Computed values

r2SCAN run on Li2PaTiSe4 (P2/m) finished: Pa-projected spin moment magnitude from a calculation with spin-orbit coupling = 0.91 μ_B, Ti-projected spin moment magnitude from a calculation with spin-orbit coupling = 1.33 μ_B
r2SCAN run on Ta6MnGa (Pm-3) finished: Ta-projected spin moment magnitude from a calculation with spin-orbit coupling = 0.19 μ_B, Mn-projected spin moment magnitude from a calculation with spin-orbit coupling = 2.99 μ_B, total ms (with SOC) = 0.72 μB per formula unit
r2SCAN run on Pd2PtAg2 (R-3m) finished: Pd-projected spin moment magnitude from a calculation with spin-orbit coupling = 0.15 μ_B, Pt-projected spin moment magnitude from a calculation with spin-orbit coupling = 0.19 μ_B, total ms (with SOC) = 0.47 μB per formula unit
r2SCAN+U run on PuHfF7 (P21) finished: Pu-projected spin moment magnitude from a calculation with spin-orbit coupling = 4.24 μ_B, total ms (with SOC) = 4.85 μB per formula unit
r2SCAN+rVV10 run on Pu(HPO3)2 (P-3m1) finished: Pu-projected spin moment magnitude from a calculation with spin-orbit coupling = 3.38 μ_B
r2SCAN run on ordered Ta1.5Nb0.5S3 (P6322) finished: Nb-projected spin moment magnitude from a calculation with spin-orbit coupling = 1.13 μ_B
r2SCAN+U+rVV10 run on RbPbMnBr5 (C2/c) finished: Mn-projected spin moment magnitude from a calculation with spin-orbit coupling = 4.43 μ_B
r2SCAN run on BaSnRuO6 (P-31c) finished: Ru-projected spin moment magnitude from a calculation with spin-orbit coupling = 0.96 μ_B